formula, space group, functional, remark, net spin moment [μ_B/atom]
Mn2Fe3Al4, P-3m1, DFT (r2SCAN), -, 1.49
AgCoPd2As2, P-4m2, r²SCAN+rVV10, -, 0.26
Rb3TiBr6, P21/c, r²SCAN+U+rVV10, -, 0.10
GdNi2B2, C2/c, DFT (r2SCAN), the magnetic order is undecided, 1.44
PrW2Si2C, P4/mmm, DFT (r2SCAN), 4f moments left out, 0.00
CaRuSb2Te6, Pmn21, DFT (r2SCAN), -, 0.00
AlMnNi2C, P4/mmm, DFT (r2SCAN), -, 0.51
Mn2NbGa, P4/mmm, DFT (r2SCAN), -, 0.00